Calculated properties

formula	space group	system	method	remark	result
hexagonal K2SiF6	P63mc	-	DFT (r2SCAN)	-	maximum phonon wavenumber 802 1/cm; highest zone-centre LO frequency 802 1/cm; mean phonon frequency 318 1/cm; equivalent Debye temperature for the first phonon frequency moment 611 K; largest frequency gap in the phonon band structure 142 1/cm; zero-point energy (ZPE) 59.2 meV atom⁻¹
beta-brass (CuZn)	Pm-3m	dilute Mn solute	DFT (r2SCAN)	it replaces Zn; with a chemical potential of -0.18 eV for the replaced atom	ΔH_sol (elemental solute reference) 0.07 eV